First-principles data

r²SCAN+rVV10 run on C15H11NOS2 (No. 2) finished: elastic shear modulus = 4.5 GPa, E-modulus = 12.0 GPa, Poisson's ratio σ = 0.32, mass per unit volume = 1.51 g/cc, bulk modulus = 10.6 GPa, AU = 4.6